Na2CeGeSe4 in P2/m
functional: HSE
calculated least direct gap: 1.04 eV
calculated band gap with spin-orbit coupling: 0.91 eV
calculated least direct gap with spin-orbit coupling: 0.93 eV

triclinic FeCO$_{5}$ in P1
functional: r2SCAN+U+rVV10
Neel temperature: 295 K
mean field temperature: 567 K
Curie Weiss temperature: -547 K
magnon bandwidth: 75 meV
fastest magnon speed: 45 km/s
slowest magnon speed: 9.6 km/s